First-principles data

Task: estimate the r2SCAN+rVV10 result for triclinic C6H14Cl3N2NaO8 (P-1, no. 2).
Answer: mean Bader charge on sodium atoms 0.90 e, mean Bader charge on carbon atoms 0.67 e, mean Bader charge on oxygen atoms -1.27 e, mean Bader charge on nitrogen atoms -1.31 e, mean Bader charge on hydrogen atoms 0.61 e and mean Bader charge on chlorine atoms -0.21 e

Q: What does DFT-r2SCAN give for tetragonal YMg6Ag2 (P4/mmm, no. 123)?
A: The reflectivity for light of wavelength 450 nm is 83 %, the reflectivity for light of wavelength 550 nm is 80 %, the reflectivity for light of wavelength 633 nm is 77 % and the reflectivity for light of wavelength 650 nm is 76 %.

Q: What does DFT-PBEsol give for the (221) surface of MgTiPt2 (Fm-3m)?
A: The vacuum work function is 4.22 eV.

Task: estimate the r2SCAN+rVV10 result for orthorhombic Nb2B3(010)/fergusonite GdNbO4(010) (remark: this method failed a lab check: work of separation).
Answer: work of separation W_sep 1.75 J/m2

Q: What does DFT-r2SCAN give for the (10-1) surface plane of triclinic AgRhF6 (P-1, no. 2) (top layer F, then 2 F)?
A: The magnetic moment within the atomic spheres of the uppermost Ag atoms is 0.34 Bohr magnetons and the magnetic moment within the atomic spheres of the uppermost Rh atoms is 0.73 Bohr magnetons.

Q: What does r2SCAN with spin–orbit coupling give for tetragonal NaPb2AcS4 (I4/mmm, no. 139)?
A: The energy separation of the spin-split valence bands is 0.00 meV, the spin-splitting coefficient α_VB is 0.00 eV Å, the conduction-band spin splitting is 0.00 meV and the spin-splitting coefficient α_CB is 0.00 eV Å.

Task: estimate the r2SCAN+U result for triclinic Lu2Co(SO4)2(TeO3)2 (P-1, no. 2) (T = 300 K).
Answer: κ_L along a 3.0 W m⁻¹ K⁻¹, b-axis lattice thermal conductivity 1.8 W m⁻¹ K⁻¹ and c-axis lattice thermal conductivity 2.1 W m⁻¹ K⁻¹

Task: estimate the r2SCAN+rVV10 result for Fm-3m Cu(111) on R-3m KLaTe2(0001).
Answer: shortest nearest-neighbour distance across the interface 3.10 angstrom and interface dipole potential 2.12 eV

In the lab, unstrained Al2O3 (α (sapphire), R-3c) shows a band gap of 8.8 eV.
Q: What does M06-SX give for rhombohedral Al2O3 (alumina) (R3m, no. 160) (under biaxial strain of -1.2% in the (10-10) plane)?
A: The calculated minimum direct band gap is 6.721 eV.

Task: estimate the r2SCAN+U result for orthorhombic ZnMnF4 (Pnc2, no. 30).
Answer: ΔE_f -2.77 eV/atom

Q: What does DFT-r2SCAN give for RbCrUO6(OH)·H2O (P21/c) (remark: without LO-TO splitting)?
A: The highest-frequency Γ mode without LO–TO splitting is 3653 1/cm.

Q: What does BEEF-vdW give for the (110) surface plane of tetragonal Sc3Rh2Ag (P4/mmm, no. 123) (9.0 Å slab)?
A: The vacuum work function is 3.93 eV.